Calculated properties

Pt₃PdS₄ in #12 | SOGGA | unit cell volume: 261.7 Å³ | number of formula units Z: 2 | volume per atom: 16.36 Å³